Calculated properties

HSE06+SOC run on GaBa₂HP₄O₁₄ (No. 2), p-type carriers finished: thermoelectric power (TEP) at 600 K with doping of 1e+18 per cubic centimetre = 768 uV/K, thermoelectric power (TEP) at 600 K with doping of 1e+19 per cubic centimetre = 570 uV/K, thermoelectric power (TEP) at 600 K with doping of 1e+20 per cubic centimetre = 371 uV/K, thermoelectric power (TEP) at 600 K with doping of 1e+21 per cubic centimetre = 173 uV/K
HSE06+SOC run on 2H-plumbous iodide, n-type conduction finished: thermoelectric power (TEP) at 600 K with doping of 1e+18 per cubic centimetre = -507 uV/K, thermoelectric power (TEP) at 600 K with doping of 1e+19 per cubic centimetre = -312 uV/K, thermoelectric power (TEP) at 600 K with doping of 1e+20 per cubic centimetre = -144 uV/K, thermoelectric power (TEP) at 600 K with doping of 1e+21 per cubic centimetre = -38 uV/K